| Crystal | Space group | Case | Theory | Result |
|---|---|---|---|---|
| La2O2Se | P-3m1 | - | DFT-PBEsol | mean coefficient of linear thermal expansion at T = 300 K 9.539 ppm/°C; Grüneisen parameter at 300 K 1.566; isobaric heat capacity at 300 K 113.35 J/(mol K); entropy S at T = 298.15 K 144.40 J/(mol K) |
| TlBiS2 | R-3m | at 6 GPa | DFT-PBEsol | lowest optical phonon frequency at Γ (imaginary shown as negative) 58.79 cm⁻¹; mean coefficient of linear thermal expansion at T = 300 K 9.500 ppm/°C; Grüneisen parameter at 300 K 1.252; isobaric heat capacity at 300 K 96.32 J/(mol K); entropy S at T = 298.15 K 164.56 J/(mol K) |
| NiSi2P3 | Imm2 | - | PBEsol, harmonic | top-to-bottom frequency ratio of the lowest-lying gap in the PBEsol phonon spectrum (1 when there is no gap) 1.11; E_ZPE from PBEsol phonons 56.6 meV atom⁻¹; vibrational entropy at 298 K (PBEsol) 130.2 J/(mol K) |
| ordered GaAs0.75Sb0.25 | I-42m | - | PET-OMAD-S (machine-learned potential) | lowest optical phonon frequency at Γ (imaginary shown as negative) 71.68 cm⁻¹; mean coefficient of linear thermal expansion at T = 300 K 5.952 ppm/°C; Grüneisen parameter at 300 K 0.657; isobaric heat capacity at 300 K 47.08 J/(mol K); entropy S at T = 298.15 K 69.60 J/(mol K) |